r2SCAN+rVV10 predicts that elpasolite cesium sodium yttrium chloride has a magnetic moment of 0.00 μB/formula unit. HSEsol predicts that MnPt2PdCo2 [P4mm] (remark: another spin order may be lower) has a magnetic moment of 8.85 μB/formula unit. r2SCAN predicts that CaNiO3 [I4/mcm] has a magnetic moment of 0.01 μB/formula unit. BLYP gives CrRh2Te4 [C2/m] (remark: other calculations of this phase find no net moment) a magnetic moment of 3.32 μB/formula unit. PBE gives HoAl3C3 [P63/mmc] (remark: 4f moments left out) a magnetic moment of 0.00 μB/formula unit. r2SCAN predicts that Ni2Ag15O3 [P-3m1] (remark: the magnetic order is undecided) has a magnetic moment of 0.00 μB/formula unit. HSE06 predicts that cubic SrVO3 [Pm-3m] has a magnetic moment of 0.00 μB/formula unit. r2SCAN gives NaHf5Ti2Si7Te7 [C2/m] a magnetic moment of 0.00 μB/formula unit. r2SCAN+U gives K3NaFe2O8 [P-3m1] a magnetic moment of 0.00 μB/formula unit. PBEsol predicts that rhombohedral lanthanum ferrite [R-3c] (remark: other calculations of this phase find no net moment) has a magnetic moment of 2.93 μB/formula unit. r2SCAN gives Cs3SnF5 [Cm] a magnetic moment of 0.00 μB/formula unit. r2SCAN+rVV10 predicts that Mg3NiSbTe2 [R3m] has a magnetic moment of 0.00 μB/formula unit.